Simulation summary

DFT (r2SCAN) predicts that Cr<sub>2</sub>VO<sub>6</sub> (space group P4<sub>2</sub>/mnm) has a density of 4.84 g/cm³, an energy above competing phases of 34 meV/atom, a cohesive energy of 5.55 eV/atom and a states at Fermi level of 0.16 per eV per atom.

DFT (r2SCAN) gives TiMoN<sub>2</sub> (space group R-3m) a density of 7.32 g/cm³, an energy above competing phases of 159 meV/atom, a cohesive energy of 6.06 eV/atom and a states at Fermi level of 0.50 per eV per atom.

DFT (r2SCAN) gives In<sub>2</sub>Sn<sub>3</sub>Si<sub>2</sub> (space group P1) a density of 5.27 g/cm³, an energy above competing phases of 74 meV/atom, a cohesive energy of 3.34 eV/atom and a states at Fermi level of 0.16 per eV per atom.

r2SCAN+rVV10 predicts that MnRh<sub>3</sub>Sb<sub>4</sub> (space group C2/c) has a density of 9.08 g/cm³, a cohesive energy of 4.47 eV/atom and a states at Fermi level of 0.50 per eV per atom.